First-principles data

r2SCAN+rVV10 gives CH<sub>3</sub>ON<sub>5</sub> in Cc an energy above hull of 419 meV/atom, a cohesive energy of 4.16 eV/atom and a density of 1.80 g/cm³.
r2SCAN+rVV10 with HSE06 band edges predicts that tetragonal HfO<sub>2</sub>(001) deposited on cubic CdS(100), fit 2 has a valence offset (film less substrate) of -1.86 eV and a conduction offset (film less substrate) of 2.34 eV.
r2SCAN+SOC predicts that holes in Rb2P3 in Fmmm (remark: The undoped crystal's own electrons and holes change the coefficient by 10 μV/K or more up to 10¹⁸ per cm³ at 900 K, and the second set's often at heavier doping and lower temperature too. Those values hang on the gap, and on giving electrons and holes the same relaxation time. r2SCAN usually makes a gap too narrow. HSE06 gives these bands a gap of 1.35 eV) has a Seebeck coefficient at 900 K (doping 1e+18 per cm³) of 519 μV/K, a Seebeck coefficient at 900 K (doping 1e+19 per cm³) of 440 μV/K, a Seebeck coefficient at 900 K (doping 1e+20 per cm³) of 250 μV/K and a Seebeck coefficient at 900 K (doping 1e+21 per cm³) of 93 μV/K.
HSE06+SOC predicts that In0.8125Al0.1875As/Cd0.6875Mg0.3125S0.625Te0.375 on CdSe0.9375Te0.0625(110) (remark: this method failed a lab check: barrier for electrons) has an electron barrier from the first layer into the second of 0.540 eV.
LDA gives a neutral Si vacancy (site 2 of 9) in SnSi3 in Pm (24-atom cell, Si-rich) (remark: doubtful: it includes the strain energy of another functional's geometry) a formation energy of 1.34 eV.
PBEsol predicts that Mg<sub>2</sub>Zn<sub>4</sub>S<sub>5</sub>Se in P3m1 has a lowest optical phonon at the zone centre (negative if imaginary) of 34.91 cm⁻¹, a mean electronic relative permittivity of 5.575, a long-wavelength refractive index (mean over directions) of 2.361 and a birefringence (extraordinary less ordinary index) of -0.039.
r2SCAN gives CoCr<sub>2</sub>Se<sub>4</sub> in C2/m (evaluated at temperature T = 300 K) a lattice thermal conductivity (a) of 2.5 W/(m K), a lattice thermal conductivity (b) of 3.9 W/(m K) and a lattice thermal conductivity (c) of 3.7 W/(m K).
r2SCAN predicts that Zr<sub>4</sub>V<sub>4</sub>Ge<sub>3</sub>Si in Pm has a largest atomic moment of 1.11 μB, a magnetisation of 0.00 T, a size of the spin polarisation at Fermi level of 0.00 % and a lead of parallel spins over the best other order of -23 meV per magnetic atom.
r2SCAN predicts that Pb<sub>2</sub>TeO<sub>5</sub> in C2/c has a largest Pockels coefficient of 0.00 pm/V, a largest n3r of 0.00 pm/V and a largest n3r over the permittivity along the field of 0.00 pm/V.
PBEsol gives CuMgO2 in #67 a volume of 9.3 Å³ per atom.
r2SCAN+rVV10 gives Ba<sub>4</sub>AsSBr<sub>2</sub> in P2/m a colour CIELAB (L*) of 46, a colour CIELAB (a*) of -6, a colour CIELAB (b*) of -1 and a colour CIELAB (C*) of 6.
r2SCAN+U and HSE06 predicts that NiCr<sub>2</sub>O<sub>4</sub> in Ima2 has a highest polar longitudinal frequency of 722 cm-1.